Simulation summary

Within DFT-PBEsol, Ni3PbBiS2 (R-3m) is found to have a resistivity of a square wire of width 8 nm at 300 K of 33.5 μΩ cm.
Ca2RhH6 (Fm-3m) was studied in DFT-PBEsol, where its resistivity of a square wire of width 8 nm at 300 K equals 44.0 μΩ cm.
Within DFT-PBEsol, rhombohedral K-Au-Zn compound KAuZn₂ (R-3m) is found to have a resistivity of a square wire of width 8 nm at 300 K of 19.2 μΩ cm.
hexagonal Ni-Ga compound NiGa (P6/mmm) was studied in DFT-PBEsol, where its resistivity of a square wire of width 8 nm at 300 K equals 6.6 μΩ cm.
trigonal strontium actinium platinum antimonide (SrAcPt₂Sb₂) (P-3m1) was studied in DFT-PBEsol, where its resistivity of a square wire of width 8 nm at 300 K equals 34.3 μΩ cm.
tetragonal Pt-Be compound PtBe (P4/mmm) was studied in DFT-PBEsol, where its resistivity of a square wire of width 8 nm at 300 K equals 15.5 μΩ cm.